[r2SCAN] YAg3Ga (space group Pmmn, orthorhombic): distance between the nearest silver and gallium atoms = 2.48 Å, distance between the nearest yttrium and silver atoms = 3.04 Å
[r2SCAN] Zr2Zn (space group I4/mmm): distance between the nearest zirconium and zinc atoms = 2.92 Å
[r2SCAN] Ta6AlSb (space group Pm-3, cubic): closest Ta–Ta contact distance = 2.59 Å, distance between the nearest tantalum and aluminum atoms = 2.92 Å, distance between the nearest tantalum and antimony atoms = 2.93 Å
[r2SCAN] Ba3Pt2Zn4 (space group C2/m, monoclinic): distance between the nearest platinum and zinc atoms = 2.55 Å, distance between the nearest barium and zinc atoms = 3.39 Å, distance between the nearest barium and platinum atoms = 3.41 Å
[r2SCAN] Yb2TeO6 (space group P321): distance between the nearest tellurium and oxygen atoms = 1.92 Å, distance between the nearest ytterbium and oxygen atoms = 2.17 Å
[r2SCAN] EuZnB5O10 (space group P21/c): distance between the nearest boron and oxygen atoms = 1.34 Å, distance between the nearest zinc and oxygen atoms = 2.03 Å, distance between the nearest europium and oxygen atoms = 2.29 Å
[r2SCAN] Ca2IrGa2 (space group C2/c, monoclinic): distance between the nearest iridium and gallium atoms = 2.50 Å, distance between the nearest calcium and gallium atoms = 3.05 Å
[r2SCAN] CsBaPdO3 (space group C2/m, monoclinic): distance between the nearest palladium and oxygen atoms = 1.94 Å, distance between the nearest barium and oxygen atoms = 2.61 Å, distance between the nearest cesium and oxygen atoms = 3.06 Å
[r2SCAN+rVV10] Ba3Al2P4 (space group Pnma): distance between the nearest aluminum and phosphorus atoms = 2.37 Å, distance between the nearest barium and phosphorus atoms = 3.14 Å
[r2SCAN] SrMgAu4Sn2 (space group R-3m, rhombohedral): distance between the nearest gold and tin atoms = 2.78 Å, distance between the nearest magnesium and gold atoms = 2.78 Å, distance between the nearest strontium and gold atoms = 3.31 Å
[r2SCAN+rVV10] La6CAs2 (space group P2_1/c, monoclinic): distance between the nearest lanthanum and carbon atoms = 2.59 Å, distance between the nearest lanthanum and arsenic atoms = 3.11 Å
[r2SCAN] Ba8Ga10O5(BO3)12 (space group P-1, triclinic): distance between the nearest boron and oxygen atoms = 1.34 Å, distance between the nearest gallium and oxygen atoms = 1.80 Å, distance between the nearest barium and oxygen atoms = 2.68 Å
[r2SCAN] Y4ZnSe2S (space group P2/m, monoclinic): distance between the nearest yttrium and zinc atoms = 2.80 Å, distance between the nearest yttrium and sulfur atoms = 2.81 Å, distance between the nearest yttrium and selenium atoms = 2.91 Å
[r2SCAN] Zr3Mn8In (space group P3m1): closest Mn–Mn contact distance = 2.55 Å, distance between the nearest zirconium and manganese atoms = 2.98 Å, closest Zr–Zr contact distance = 2.98 Å, distance between the nearest manganese and indium atoms = 3.00 Å
[r2SCAN] LaY11 (space group P6/mmm, hexagonal): closest Y–Y contact distance = 3.32 Å, closest La–La contact distance = 3.57 Å
[r2SCAN+rVV10] K2LiAgTe2 (space group Ibam, orthorhombic): distance between the nearest lithium and tellurium atoms = 2.85 Å, distance between the nearest silver and tellurium atoms = 2.92 Å, distance between the nearest potassium and silver atoms = 3.50 Å
[r2SCAN+rVV10] SbCl4F (space group I-4, tetragonal): distance between the nearest antimony and fluorine atoms = 2.10 Å, distance between the nearest antimony and chlorine atoms = 2.30 Å
[r2SCAN] CaCoGa3 (space group Pnma, orthorhombic): distance between the nearest cobalt and gallium atoms = 2.34 Å, distance between the nearest calcium and gallium atoms = 3.01 Å
[r2SCAN+rVV10] C12H14AgN7O3 (space group C2/c, monoclinic): distance between the nearest carbon and hydrogen atoms = 1.08 Å, distance between the nearest oxygen and nitrogen atoms = 1.24 Å, distance between the nearest carbon and nitrogen atoms = 1.33 Å, distance between the nearest silver and nitrogen atoms = 2.21 Å
[r2SCAN] Nb9Ni4Ge (space group I4/mcm, tetragonal): closest Ge–Ge contact distance = 2.52 Å, closest Nb–Nb contact distance = 2.52 Å, closest Ni–Ni contact distance = 2.52 Å
[r2SCAN+rVV10] K2AgCuCl6 (space group C2/m, monoclinic): distance between the nearest copper and chlorine atoms = 2.30 Å, distance between the nearest silver and chlorine atoms = 2.45 Å, distance between the nearest potassium and chlorine atoms = 3.26 Å
[r2SCAN+U] K2MnW3O12 (space group R-3m): distance between the nearest tungsten and oxygen atoms = 1.86 Å, distance between the nearest manganese and oxygen atoms = 1.87 Å, distance between the nearest potassium and oxygen atoms = 3.04 Å
[r2SCAN] C14 LuRu2: closest Ru–Ru contact distance = 2.51 Å, distance between the nearest lutetium and ruthenium atoms = 3.05 Å
[r2SCAN] Ti4Mn2Ga3C3 (space group C2/c): distance between the nearest manganese and carbon atoms = 2.06 Å, distance between the nearest titanium and carbon atoms = 2.08 Å, distance between the nearest manganese and gallium atoms = 2.68 Å
[r2SCAN+rVV10] NiMnFeS3 (space group P2_1/m, monoclinic): distance between the nearest iron and sulfur atoms = 2.19 Å, distance between the nearest nickel and sulfur atoms = 2.24 Å, distance between the nearest manganese and sulfur atoms = 2.42 Å
[r2SCAN] Na3ScCr2S6 (space group C2/m, monoclinic): distance between the nearest chromium and sulfur atoms = 2.45 Å, distance between the nearest scandium and sulfur atoms = 2.57 Å, distance between the nearest sodium and sulfur atoms = 2.77 Å
[r2SCAN+rVV10] BaAlSbSe4 (space group P2_1/m, monoclinic): distance between the nearest aluminum and selenium atoms = 2.31 Å, distance between the nearest antimony and selenium atoms = 2.63 Å, distance between the nearest barium and selenium atoms = 3.19 Å
[r2SCAN+rVV10] K6InTe4Cl (space group P63mc): distance between the nearest indium and tellurium atoms = 2.78 Å, distance between the nearest potassium and chlorine atoms = 3.10 Å, distance between the nearest potassium and tellurium atoms = 3.45 Å
[r2SCAN+rVV10] Y6SiTe5 (space group C2/m, monoclinic): distance between the nearest yttrium and silicon atoms = 2.79 Å, distance between the nearest yttrium and tellurium atoms = 3.06 Å
[r2SCAN+rVV10] Ba4RhAuCl2 (space group P2/m, monoclinic): distance between the nearest barium and rhodium atoms = 3.04 Å, distance between the nearest barium and gold atoms = 3.20 Å, distance between the nearest barium and chlorine atoms = 3.29 Å
[r2SCAN] Hf3Pd2Cu (space group P4/mmm, tetragonal): distance between the nearest hafnium and copper atoms = 2.81 Å, distance between the nearest hafnium and palladium atoms = 2.85 Å
[r2SCAN] Sc8NiCu2 (space group C2/m, monoclinic): distance between the nearest scandium and copper atoms = 2.57 Å, distance between the nearest scandium and nickel atoms = 2.69 Å